First-principles data

## trigonal F6KLiSn (space group P-31c)
r2SCAN meta-GGA results
E_above_hull: 14 meV atom⁻¹
crystal binding energy relative to isolated atoms: 4.19 eV per atom
mass density: 3.29 g/cc
formation energy with SOC: -2.973 eV per atom

## monoclinic COTa4 (space group C2/m)
SevenNet-0 (machine-learned potential) results
formation energy per atom: -0.86 eV per atom

## cubic Au (gold) (space group Fm-3m), +1.5% biaxial strain in the (111) plane, other dimensions held
AM05 results
reflectivity R(λ = 589 nm): 53.10 %
n at 589 nm: 1.369
k at 589 nm: 2.463
n at 193 nm: 1.848
k at 193 nm: 1.542
experimental value: unstrained Au (Fm-3m): refractive index 0.21 (at 600 nm, 298 K, bulk sample)

## BaSi(PO4)2 (space group C2/m)
r2SCAN0 results
mean atomic volume: 12.3 A^3/atom

## tetragonal Au2F8Sr (space group I422)
r2SCAN meta-GGA results
E_above_hull: 7 meV atom⁻¹
crystal binding energy relative to isolated atoms: 3.50 eV per atom
mass density: 5.78 g/cc
formation energy with SOC: -2.100 eV per atom

## Ca3SbP (space group C2/m)
r2SCAN+rVV10 results
V_zz(Sb): 3.85 ×10²¹ V/m²
electric field gradient asymmetry η at the antimony nucleus: 0.91
magnitude of the Sb quadrupole coupling constant: 50.5 MHz
Sb NQR frequency ν_NQR (highest line): 13.6 MHz
V_zz(P): 4.21 ×10²¹ V/m²
electric field gradient asymmetry η at the phosphorus nucleus: 0.13

## trigonal GeO6SrW (space group P312)
r2SCAN meta-GGA results
remark: without LO-TO splitting
top zone-centre optical mode: 809 1/cm

## monoclinic F7Na3Zr (space group Cm)
r2SCAN with spin–orbit coupling results
energy separation of the spin-split valence bands: 0.00 meV
spin splitting of the conduction band: 0.00 meV

## half-Heusler PtSnTi
optB86b-vdW results
net magnetization: 0.00 μB per atom

## monoclinic InGaZnO4 (IGZO) (space group P2/m), silicon–vacancy defect pair (Si_Ga–V_In), an ordered alloy
PBE0 results
remark: Si_Ga–v_In can rearrange into a lower defect
double acceptor level (-1/-2) above E_v: 1.61 eV

## tetragonal Ga3Li (space group P4_2/mnm)
r2SCAN meta-GGA results
net magnetization: 0.00 μB per atom

## rhombohedral CdPb3Se2Te2 (space group R3m)
PET-MAD-S 1.6 (machine-learned potential) results
Hill-averaged shear modulus G_H: 16.54 GPa
Young's modulus (Voigt–Reuss–Hill average): 44.08 GPa
elastic stiffness constant C11: 63.65 GPa
elastic stiffness constant C12: 36.26 GPa
elastic stiffness constant C13: 34.03 GPa
elastic stiffness constant C33: 59.53 GPa